Simulation summary

We ran r2SCAN on Rh$_2$V$_3$Nb$_3$ (R32, no. 155) and found that its ħω_p is 3.59 eV, its RMS Fermi velocity is 3.73 ×10⁵ m/s, its ρ·λ is 14.8 ×10⁻¹⁶ Ω m², its minimum plasma frequency is 3.59 eV, its maximum plasma energy ħω_p is 3.61 eV and its resistivity × MFP along the best axis is 14.8 ×10⁻¹⁶ Ω m². We ran r2SCAN+SOC on free carriers (electrons) in ZrSi$_2$O$_6$ (C2/c, no. 15) (remark: The electrons are so heavy that they may hop rather than move in bands, which the calculation assumes) and found that its S (300 K, doping 1e+18 cm⁻³) is -778 μV K⁻¹, its S (300 K, doping 1e+19 cm⁻³) is -580 μV K⁻¹, its S (300 K, doping 1e+20 cm⁻³) is -381 μV K⁻¹ and its S (300 K, doping 1e+21 cm⁻³) is -181 μV K⁻¹.